Cs2CuMnF6 (cesium copper manganese fluoride) [P4_2/mnm] by r2SCAN+U => cell volume V (20 atoms) 318.4 Å³
Sc2Sn3Br12 [P21/m] by r2SCAN+rVV10 => cell volume V (34 atoms) 1088 Å³, volume per atom 31.99 Å³
intermetallic HfCr6Ga6 [Immm] by PBE => unit cell volume (Z = 2) 371.8 Å³
L12 Pt3In by r2SCAN => conventional cell volume (Z = 1) 64.87 Å³, volume per atom 16.22 Å³